crystal & space group & theory & result \\
\hline
B2 NbRu & - & DFT-PBE & conventional cell volume (Z = 1) 31.83 Å³ \\
Sr2Mn3O8 & R-3m & DFT-r2SCAN & conventional cell volume (hexagonal axes) 490.6 Å³; number of formula units Z 3; volume per atom 12.58 Å³ \\
Ag$_{2}$PbTe$_{3}$ & Cmc2$_{1}$ & SevenNet-0 (machine-learned potential) & conventional cell volume 874.6 Å³; number of formula units Z 4 \\
YNi$_{3}$ZnAl & P2/m & MACE-MPA-0 (machine-learned potential) & conventional cell volume 89.28 Å³; number of atoms in the cell 6; volume per atom 14.88 Å³ \\